Formula & Space group & Functional & Remark & Result \\
\hline
CuMoO4 (copper molybdate) & P21/m, No. 11 & r²SCAN+rVV10 & - & magnetic moment 0.00 μB/formula unit \\
NdFeNi4 & P-6m2 & DFT (PBEsol) & another spin order may be lower & total spin moment per formula unit 6.60 μB \\
MgTaB4 & P6/mmm, No. 191 & DFT (PBEsol) & - & total spin moment 0.00 μB/formula unit \\
Mg3Sn2O7 & Cmc21, No. 36 & r²SCANh & - & net magnetic moment per f.u. 0.00 Bohr magnetons \\
hexagonal Cs2NaFeF6 & R-3m, No. 166 & r²SCAN+U & - & net moment per formula unit 0.00 μB \\
RbCeHgSe3 & Cmcm, No. 63 & r²SCAN+rVV10 & - & net magnetic moment per f.u. 0.00 Bohr magnetons \\
TiO2(N2O4) & P-1 & r²SCAN+U+rVV10 & - & total spin moment per formula unit 0.00 μB \\
MgAgAs-type PrNiBi & - & r2SCAN meta-GGA & 4f moments left out & magnetic moment 0.00 μB per formula unit \\